Computed values

| Crystal | Symmetry | Theory | Calculated lowest direct band-to-band transition energy minus band gap in DD-RSH-CAM [eV] |
|---|---|---|---|
| NaInSnTeSe6 | C2 | DD-RSH-CAM with spin-orbit coupling | 0.62 |
| MgCdZn2S4 (magnesium cadmium zinc sulfide) | Pc | DD-RSH-CAM with spin-orbit coupling | 0.00 |
| CdZn2S3 (cadmium zinc sulfide) | Cc | DD-RSH-CAM with spin-orbit coupling | 0.00 |
| Ba3In2O6 (barium indium oxide) | I4/mmm | DD-RSH-CAM with spin-orbit coupling | 0.84 |